monoclinic Ir2BaSi2 [P21/c, no. 14], dilute B incorporated on the Si sublattice
functional: r²SCAN
ΔH_soln (at solute saturation): 0.31 eV
volume change of the host lattice: -9.6 Å³ per solute atom